We ran DFT-r2SCAN on Cu<sub>2</sub>Au<sub>2</sub>In (space group C2/m, No. 12) and found that its In 5p electron count per atom (filled states) is 2.6 and its barycentre of the filled part of the In 5p band referenced to the Fermi energy is -4.08 eV.
We ran r2SCAN+U on Mn<sub>3</sub>W(PO<sub>4</sub>)<sub>6</sub> (space group R3, No. 146) and found that its O 2p electron count per atom (filled states) is 5.0 and its centroid of the occupied O 2p PDOS (E<sub>VBM</sub> = 0) is -3.00 eV.
When RuIr (space group Pmma, No. 51) is calculated with DFT-r2SCAN, the Ru 4d electron count per atom (filled states) is 7.2, the barycentre of the filled part of the Ru 4d band referenced to the Fermi energy is -3.53 eV, the Ir 5d electron count per atom (filled states) is 7.8 and the barycentre of the filled part of the Ir 5d band referenced to the Fermi energy is -4.16 eV.
We ran DFT-r2SCAN on La<sub>3</sub>Ga<sub>2</sub>Al<sub>4</sub> (space group C2/m, No. 12) and found that its La 5d electron count per atom (filled states) is 2.1, its barycentre of the filled part of the La 5d band referenced to the Fermi energy is -1.54 eV, its La 4f electron count per atom (filled states) is 0.1, its barycentre of the filled part of the La 4f band referenced to the Fermi energy is -1.36 eV, its Ga 4s electron count per atom (filled states) is 1.0 and its barycentre of the filled part of the Ga 4s band referenced to the Fermi energy is -6.61 eV.